Simulation summary

Crystal  Space group  Theory  Result
Mg5Rh2Pt  Pbam  r²SCAN  ωp 3.68 eV; vF,rms 4.35 ×10⁵ m/s; ρ0 × λ 18.3 ×10⁻¹⁶ Ω m²; smallest principal plasma frequency 3.34 eV; largest principal value of ωp 3.91 eV; resistivity scaling figure of merit ρλ for the best axis 16.5 ×10⁻¹⁶ Ω m²
ScAlSe3  Pnma  r2SCAN+rVV10  shortest Al–Se bond length 2.38 Å; shortest Sc–Se bond length 2.65 Å